orthorhombic LiZr₄In in Cmmm | r2SCAN | atomic volume 22.0 Å³/atom
orthorhombic Co₇Ni₅ in Pmm2, uniaxially strained by +3% along [001] | EAM (force field) | atomic volume 11.1 Å³/atom
cubic Sr₂GeNbO₆ in Fm3̄m | r2SCAN | atomic volume 12.2 Å³/atom
tetragonal TiTa₇ in P4/mmm | PET-OMat-S (machine-learned potential) | atomic volume 18.1 Å³/atom
Co₀.₇₅Ru₀.₂₅ in P6₃/mmc, chemically disordered alloy | r2SCAN | atomic volume 11.6 Å³/atom
YAg2ScS4 in P2/m | r2SCAN | atomic volume 20.5 Å³/atom
cubic Pt₃Al in Pm3̄m, biaxially strained by -1% in the (111) plane | MEAM (force field) | atomic volume 14.4 Å³/atom
rhombohedral NiHfO₃ in R3̄ | r2SCAN+U | atomic volume 11.3 Å³/atom
monoclinic CoCrZrO₅ in P2₁/c | r2SCAN+U | atomic volume 10.3 Å³/atom
CaYNi2 in P4/mmm | SG4 | atomic volume 19.1 Å³/atom
Sc3ZrNi2 in P4/mmm | PBEsol | atomic volume 17.7 Å³/atom
orthorhombic InGa₅NPAs₄ in Pmm2 | r2SCAN | atomic volume 20.9 Å³/atom
triclinic C₁₂H₁₄N₄O₈P₂ in P1̄ | r2SCAN+rVV10 | atomic volume 10.0 Å³/atom
orthorhombic Li₄CuNCl₂ in Immm | MACE-MPA-0+D3(BJ) (machine-learned potential) | atomic volume 15.0 Å³/atom
Sc2NbB6 in P6/mmm | r2SCAN | atomic volume 9.6 Å³/atom
tetragonal Na₂BaU₂O₇ in I4/mmm | r2SCAN+U | atomic volume 15.9 Å³/atom
Sr6Cd2O in P21/c | r2SCAN+rVV10 | atomic volume 34.4 Å³/atom
monoclinic VNiIr in Cm | r2SCAN | atomic volume 12.6 Å³/atom
tetragonal Mn₂FeIr₂CoAlGa in P4̄m2, superlattice, 2/2 stacking | HSE06 | atomic volume 13.7 Å³/atom
rhombohedral Al₇As₆Sb in R3m | PET-OMAD-S+D3(BJ) (machine-learned potential) | atomic volume 23.0 Å³/atom
HfZrTiS6 in Cm, -1.2% uniaxial strain along [010] | PET-OMAD-S+D3(BJ) (machine-learned potential) | atomic volume 19.1 Å³/atom
tetragonal BaCuGaSn₂ in I4mm | PBEsol | atomic volume 23.9 Å³/atom
monoclinic Ca₃In₂As₄ in C2/m | HSE06 | atomic volume 28.2 Å³/atom
trigonal Ta₄Zr₂C₃ in P3m1 | PBEsol | atomic volume 14.5 Å³/atom
tetragonal BaGdCo₂O₅ in P4/mmm | r2SCAN | atomic volume 12.7 Å³/atom
rhombohedral Ba₄O₃ in R3̄m, pressurized to 4 GPa | PBEsol | atomic volume 23.2 Å³/atom
trigonal InGa₃N₂As₂ in P3m1 | PBEsol | atomic volume 17.6 Å³/atom
Ti4SnC2Se in P-6m2 | PET-OMAD-S (machine-learned potential) | atomic volume 13.8 Å³/atom
MoAlB4 in P6/mmm | r2SCAN | atomic volume 8.6 Å³/atom
cubic CuSi₂ in Fm3̄m | r2SCAN | atomic volume 14.7 Å³/atom
orthorhombic Rb₂LiYSb₂ in Ibam | r2SCAN+rVV10 | atomic volume 36.6 Å³/atom
Sr3Mg7Ga4 in C2/m | r2SCAN | atomic volume 25.1 Å³/atom